Computed values

compound	space group	functional	result
AlSbSe2S	Pnma, orthorhombic	r²SCAN+rVV10	cell volume (20 atoms) 464.6 Å³; volume per atom 23.23 Å³
SrMgZn	P4/nmm, tetragonal	r²SCAN	cell volume 168.4 Å³; number of formula units Z 2; volume per atom 28.07 Å³
MnFeSi2	P21, monoclinic	r²SCAN	cell volume (16 atoms) 181.8 Å³
barium erbium niobate	Fm-3m, cubic	MACE-MPA-0 (machine-learned potential)	cell volume 616.9 Å³; number of formula units Z 4
CaNiPN	P4/nmm	LDA	cell volume 103.3 Å³; number of atoms in the cell 8; volume per atom 12.92 Å³
Ti5NbIr6	Immm, orthorhombic	PET-OMAD-S (machine-learned potential)	cell volume 353.4 Å³; number of atoms in the cell 24
Zr2Ta2MoC5	Imm2, orthorhombic	PBEsol	cell volume 227.8 Å³; number of formula units Z 2
PtPdIn	C2/m, monoclinic	PBEsol	cell volume 195.4 Å³; number of formula units Z 4; volume per atom 16.29 Å³